Computed values

With r²SCAN, we obtain for CaPdAlSi2 [I-4m2] (+2.4% biaxial strain in the (100) plane) (remark: without LO-TO splitting) a highest Γ-point phonon frequency of 401 cm^-1. With r²SCAN with HSE06 band edges, we obtain for the ZrO$_2$–crystalline MoVN$_2$ interface, with 4.5 interfacial O atoms per nm² (remark: a learned potential made the glass; doubtful) a Schottky barrier to the valence band of 3.038 eV. With r²SCAN, we obtain for Sc$_6$As$_3$Sb$_2$Bi [C2/m] an a-axis length of 17.67 angstrom, a unit-cell parameter b of 4.007 angstrom, a lattice parameter c of 8.119 angstrom, a ρ of 5.650 g/cc, a ⟨d$_{NN}$⟩ of 2.799 angstrom and a conventional-cell β of 104.4 °. Calculations on the HfSiO$_4$–crystalline MoTc interface with r²SCAN with HSE06 band edges (remark: a learned potential made the glass; doubtful) yield a Schottky barrier to the valence band of 4.42 eV.